{"compound": "CoIrBe2", "space_group": "Fm-3m", "method": "r2SCAN", "calculated density [g/cc]": 11.33, "cohesive energy per atom [eV/atom]": 5.28}